We ran DFT (r2SCAN) on SrPdAu11 [C2/m, monoclinic] and found that its C44 is 42.7 GPa, its C55 is 28.1 GPa, its C66 is 20.9 GPa, its C15 is -1.4 GPa, its C25 is -7.5 GPa and its C35 is -2.9 GPa. When a neutral C vacancy in Ti2TaV3C4 [R-3m] (C-rich) is calculated with DFT (r2SCAN), the defect formation energy is 2.40 eV. When NdMn2Si2 [I4/mmm, tetragonal] is calculated with DFT (r2SCAN), the ΔH_f is -0.62 eV per atom. When Au2SnF8 [P-1, triclinic] is calculated with r2SCAN + spin-orbit coupling (remark: The undoped crystal's own electrons and holes change the coefficient by 10 μV/K or more up to 10¹⁸ per cm³ at 900 K, and the second set's often at heavier doping and lower temperature too. Those values hang on the gap, and on giving electrons and holes the same relaxation time. r2SCAN usually makes a gap too narrow. HSE06 gives these bands a gap of 3.03 eV; The holes are so heavy that they may hop rather than move in bands, which the calculation assumes), the σ/τ (undoped, best-conducting axis, 900 K) is 0.00042 ×10¹⁸ per Ω m s, the undoped electrical conductivity over relaxation time along the second principal axis at 900 K is 9.6e-05 ×10¹⁸ per Ω m s and the intrinsic conductivity per relaxation time σ/τ at 900 K along the least conductive axis is 3.1e-05 ×10¹⁸ per Ω m s. We ran DFT (r2SCAN) on CsK2NbO4 [I-42m, tetragonal] and found that its splitting of the top two valence bands is 0.00 eV. We ran DFT (r2SCAN) on Dy5AuTl4 [P4/mmm, tetragonal] and found that its ΔH_f is -0.56 eV per atom. When Pnma Pt3Ge2(001) on Pnnm FeP2(010) is calculated with r2SCAN+rVV10, the shortest distance across the interface is 2.27 angstrom and the interface dipole potential is -0.338 eV. When La3FeSb [P4mm, tetragonal] is calculated with DFT (PBEsol), the min. optical phonon freq. at Γ (imag. as negative) is 40.65 1/cm.